DFT results

HSE06 hybrid DFT gives Sr2Rh [#225] a unit-cell volume (12 atoms) of 394.5 Å³. HSE06 hybrid DFT gives MgInF5 [#71] a unit-cell volume of 193.5 Å³ and a number of atoms in the cell of 14. r2SCAN meta-GGA predicts that RaEu2F8 [#12] has a unit-cell volume of 333.1 Å³ and a number of formula units Z of 2. PET-OMat-S (machine-learned potential) predicts that ZrNb2Pt [P42/mmc] has a unit-cell volume of 147.4 Å³ and a number of atoms in the cell of 8. TM predicts that GeAl2ZrO6 [P-3m1] has a unit-cell volume of 112.8 Å³ and a number of atoms in the cell of 10. r2SCAN+D3(BJ)-ATM gives BaPdAg2Ga4 [#166] a unit-cell volume (hexagonal axes) of 490.1 Å³ and a number of formula units Z of 3. DFT (PBEsol) gives Pd2Co3 [#166] a unit-cell volume (hexagonal axes, 15 atoms) of 184.4 Å³ and a volume per atom of 12.30 Å³. HSE06 hybrid DFT gives CdH12TeO9 [#146] a unit-cell volume (hexagonal axes) of 675.1 Å³, a number of formula units Z of 3 and a volume per atom of 9.784 Å³.